Computed values

Formula; Space group; Theory; Remark; Result
zirconium niobium nitride (ZrNb3N4); Pm-3m; r2SCAN meta-GGA; -; "unit cell volume (8 atoms) 88.42 Å³; volume per atom 11.05 Å³"
NiN2O2F4; P-1; r2SCAN+rVV10; -; "conventional cell volume (9 atoms) 109.0 Å³; volume per atom 12.11 Å³"
cubic antiperovskite Ca3NP; -; DFT (PBEsol); -; "conventional cell volume 101.8 Å³; number of atoms in the cell 5; volume per atom 20.37 Å³"
manganese telluride; I-4m2; PET-OMat-S (machine-learned potential); doubtful; volume of the conventional unit cell (Z = 2) 130.0 Å³
intermetallic Pd4Ni; C2/m; SOGGA; -; unit cell volume (Z = 2) 136.9 Å³
Co4Be3Ge; P4/mmm; r2SCAN+rVV10; -; unit cell volume (8 atoms) 73.76 Å³
intermetallic WAg; Cmme; SevenNet-0 (machine-learned potential); doubtful: it relaxed to a cell whose proportions differ from the given one's by over 8%; "cell volume V 133.4 Å³; number of formula units Z 4"
LiInSSe; I2_12_12_1; r2SCAN+D3(BJ); -; conventional cell volume (Z = 4) 383.3 Å³
Sr6HoSc(BO3)6; R-3; r2SCAN meta-GGA; -; "unit-cell volume (hexagonal axes, Z = 3) 1201 Å³; volume per atom 12.51 Å³"
ordered Cd0.5Zn0.5O; P3m1; DFT (PBEsol); -; volume of the conventional unit cell (12 atoms) 167.4 Å³
yttrium palladium antimonide (Y2PdSb2); P6_3mc; r2SCAN+rVV10; -; "volume of the conventional unit cell 252.3 Å³; number of atoms in the cell 10"
copper aluminum chromium sulfide (CuAlCr2S6); R3; DFT-LDA; -; "unit cell volume (hexagonal axes, Z = 3) 478.5 Å³; volume per atom 15.95 Å³"
IrI2Br2; P-1; r2SCAN+rVV10; -; "unit cell volume 300.7 Å³; number of atoms in the cell 10; volume per atom 30.07 Å³"
zirconium titanium germanide (Zr2TiGe6); C222; BLYP; -; unit cell volume (18 atoms) 342.5 Å³
Cs2TeI4; I4/mmm; r2SCAN+D3(BJ)-ATM; -; cell volume (Z = 2) 727.8 Å³
B2NAs; I-42d; GFN1-xTB (tight binding); -; "unit cell volume 147.7 Å³; number of formula units Z 4; volume per atom 9.234 Å³"